crystal	space group	case	experimental value	theory	remark	result
BaAs2O6	C2/c	(021) surface, ending in 3 O over O, from the bulk band edges	-	DFT-r2SCAN	-	surface ionization energy 7.57 eV
MgMn₂O₄ (magnesium manganite)	Cm	(110) surface, terminated by a half layer of Mn over Mg, from the bulk band edges	-	DFT-HSE06	-	surface ionization energy 4.41 eV
cubic GeTe	Fm-3m	(110) surface, ending in GeTe over GeTe, from the bulk band edges	-	r²SCAN+rVV10	-	surface ionization energy 4.26 eV
ScSbTe₃ (102) surface	Pnma	terminated by Sb (out of SbTe₃) over Te, 2 Te (out of SbTe₃), Sc and Te, from the bulk band edges	-	DFT-HSE06	-	surface ionization energy 4.63 eV
4H-germanium (0001) surface	-	terminated by Ge over Ge, pattern: 1 of 2 that end so, from the bulk band edges	Ge (Fd-3m): surface ionisation energy 4.8 eV (300 K, photoelectric threshold)	DFT-r2SCAN	-	surface ionization energy 4.71 eV
AgAuF₄ (silver tetrafluoroaurate)	I4/mcm	(001) surface, terminated by a half layer of Au over 2 F, from the bulk band edges	-	DFT-r2SCAN	-	surface ionization energy 7.45 eV
Tl2Cu2Hf3Se8	C2/m	(20-1) surface, ending in Tl over Se, from the bulk band edges	-	DFT-HSE06	-	surface ionization energy 4.62 eV
InMgAg₂F₇ (110) surface	Imma	terminated by a half layer of F over F and 2 F, from the bulk band edges	-	DFT-r2SCAN	-	surface ionization energy 6.86 eV
Zr₇Sr₂O₁₆ (0001) surface	R3̄	terminated by 3 O over 3 Zr, from the bulk band edges	-	DFT-r2SCAN	-	surface ionization energy 6.82 eV
CuSbS₃ (011̄2) surface	R3̄	terminated by S over Sb, from the bulk band edges	-	DFT-HSE06	-	surface ionization energy 5.95 eV
CsCuBr₃ (cesium copper tribromide)	C222₁	(001) surface, terminated by CsBr over Br, from the bulk band edges	-	DFT-HSE06	-	surface ionization energy 6.41 eV
La₂O₃ (lanthanum oxide)	R3̄c	(011̄2) surface	-	DFT-r2SCAN	-	surface ionization energy 3.97 eV
AlCuSeS (011) surface	I2₁2₁2₁	terminated by Cu over S, from the bulk band edges	-	DFT-r2SCAN	-	surface ionization energy 5.35 eV
PbKF₂Br (100) surface	Cmcm	8.9 Å slab	-	DFT-PBEsol	-	surface ionization energy 6.20 eV
ErH3O3	P63/m	(0001) surface, 5.2 Å film	-	DFT-PBEsol	not the ground state; doubtful: the run may have ended in a false, metastable or unconverged electronic or spin state	surface ionization energy 4.41 eV
Tl₅Te₂Cl (001) surface	I4/mcm	terminated by a half layer of Cl over 2 Tl, from the bulk band edges	-	DFT-HSE06	-	surface ionization energy 3.93 eV
ScSb₃Se₄Te₂	-	free-standing 2D crystal	-	LAK	doubtful	ionization energy 5.79 eV
α-MgH2	P42/mnm	(110) surface, ending in H over Mg2H2, from the bulk band edges	-	DFT-r2SCAN	-	surface ionization energy 6.89 eV
BeCd₄Se₅ (110) surface	I4̄	terminated by a half layer of Se over Cd, from the bulk band edges	-	DFT-HSE06	-	surface ionization energy 5.87 eV
U₃SrK₄O₁₂ (100) surface	Im3̄m	terminated by K₄O₂ over O, from the bulk band edges	-	DFT-r2SCAN	-	surface ionization energy 4.27 eV
In₂AgSbTe₂ (100) surface	Cmc2₁	13.7 Å slab	-	DFT-HSE06	-	surface ionization energy 4.78 eV
Ba2CaWO6	I4/m	(110) surface, ending in half a plane of Ba over O, from the bulk band edges	-	DFT-r2SCAN	-	surface ionization energy 4.25 eV
FeCa₃N₃ (001) surface	Cmcm	12.4 Å slab	-	DFT-HSE06	-	surface ionization energy 3.04 eV
GeSb₄S₇ (103) surface	P2₁/m	terminated by S over S, a half layer of Ge₂S₂, Sb, Sb, S, Sb and S, from the bulk band edges	-	r²SCAN+rVV10	-	surface ionization energy 5.60 eV
MnSiO₃ (manganese metasilicate)	P2₁/c	(100) surface, terminated by a half layer of Mn over 2 O, O and Si, from the bulk band edges	-	r²SCAN+U	-	surface ionization energy 4.14 eV
RbF·H₂O (100) surface	Pnma	terminated by O over 2 H, from the bulk band edges	-	DFT-HSE06	-	surface ionization energy 9.07 eV
NbS₂I₂ (001) surface	C2/m	-	-	r²SCAN+D4	-	surface ionization energy 5.72 eV
In₂BaSe₄ (001) surface	Fddd	terminated by a half layer of Ba over Se, In₂Se₂, Se, Ba and Se, from the bulk band edges	-	r²SCAN+rVV10	-	surface ionization energy 4.53 eV
realgar (tetraarsenic tetrasulfide)	-	(111̄) surface	-	r²SCAN+rVV10	-	surface ionization energy 5.67 eV
Ag2InGaTe4	I-4	(101) surface, ending in Ag over Te, from the bulk band edges	-	r²SCAN+rVV10	-	surface ionization energy 5.13 eV
C12H12HoNaO12	C2221	(021) surface, ending in HO (out of CHO2) over O, half a plane of O, CO (out of CHO2) and C2H2, from the bulk band edges	-	DFT-HSE06	4f levels left out	surface ionization energy 7.51 eV
Al₃InSb₄ (010) surface	Cm	11.1 Å slab	-	DFT (LDA)	-	surface ionization energy 4.86 eV